Formula	Symmetry	System	Functional	Remark	Result
magnesium hafnate (MgHfO₃)	R3c, no. 161	-	DFT-r2SCAN	-	VBM shift per unit temperature at 300 K excluding lattice expansion 0.47 meV/K; fixed-lattice zero-point renormalisation of the valence band edge 332 meV; electron–phonon renormalisation of the valence band maximum at 300 K with fixed lattice parameters 408 meV
ScAgLiAl	F-43m	-	MACE-MPA-0 (machine-learned potential)	-	minimum optical phonon frequency ω_min at the Γ point (imaginary modes negative) 160.5 cm⁻¹
Ac₃NpO₇	Cmcm, no. 63	-	r²SCAN shifted to the HSE06 gap	-	direct absorption edge (α = 1 μm⁻¹) 3.74 eV; calculated absorption onset energy minus bandgap 0.64 eV; direct absorption edge (α = 10 μm⁻¹) 5.64 eV; 589 nm absorption coefficient due to k-conserving transitions 0.00 per μm; η_max of an ideal 0.5 μm thick solar cell (direct transitions only) 0.8 %
β-vanadium pentoxide	-	vanadium vacancy (Vac_V), 2e site (0.74, 0.25, 0.22)	DFT-HSE06	-	transition level ε(-2/-5) measured from the VBM 2.53 eV; transition level ε(-2/-5) measured down from the CBM 0.36 eV
CaPb2PuO6	P21/c	-	DFT-r2SCAN	-	energy above the convex hull 58 meV atom⁻¹; E_coh 5.06 eV per atom; mass density 8.37 g/cc; E_form (SOC) -2.252 eV per atom
MgRh2CuB	P4/mmm	-	SevenNet-l3i5 (machine-learned potential)	-	E_form -0.35 eV per atom
BaCaMg₂In₂	P3̄m1, no. 164	-	r²SCAN-L	-	cell volume per atom 30.9 Å3/atom
amorphous InGaZnO4	-	Zn on Ga's site, mean over sites	DFT-HSE06	this method failed its lab check; a learned potential made the glass	transition level ε(0/-1) measured from the VBM 0.77 eV; transition level ε(0/-1) measured down from the CBM 1.92 eV
B2 ErZn	Pm-3m	-	DFT-r2SCAN	-	scattering efficiency of the strongest Raman-active phonon 0 ×10⁻⁹ per cm per sr; total Raman scattering efficiency 0 ×10⁻⁹ per cm per sr
Pb₂YSbO₆	R3, no. 146	-	DFT-r2SCAN	-	mass density 8.21 g/cc; ΔE vs. competing phases 16 meV atom⁻¹; E_coh 4.97 eV per atom
Al₅GaP₅As	Pmm2, no. 25	[001], [010] shear strain component = +2.25%	DFT-HSE06	-	electron band mass 0.31 m_0
amorphous ZrO₂–TiO₂ (62 mol% ZrO₂, 38 mol% TiO₂)	-	-	r²SCAN+rVV10	a learned potential made the glass	ρ 4.978 g/cc; tensile modulus 138.889 GPa; ⟨CN_cation⟩ 6.310; average distance between bonded atoms 2.072 Å; formation energy per atom -3.526 eV per atom
LiYNiSi	F4̄3m, no. 216	in the unit cell of LiYPdSi	DFT-r2SCAN	-	highest spin magnetic moment among all atomic sites 0.000 μB
(001)-oriented MgZr₂O₅ surface	Cmcm, no. 63	-	DFT-r2SCAN	-	surface formation energy 1.12 J/m2
Y₂CuSb₄	P4̄m2, no. 115	-	r²SCAN+rVV10	-	absorptive part of the interband relative permittivity at 0.5 eV 27; absorptive part of the interband relative permittivity at 0.75 eV 19; absorptive part of the interband relative permittivity at 1 eV 22; absorptive part of the interband relative permittivity at 1.25 eV 21; absorptive part of the interband relative permittivity at 1.5 eV 12; absorptive part of the interband relative permittivity at 2 eV 9.3
NbTeSe₂	P2/m, no. 10	-	r²SCAN+rVV10	-	ρλ along the worst axis 85.1 ×10⁻¹⁶ Ω m²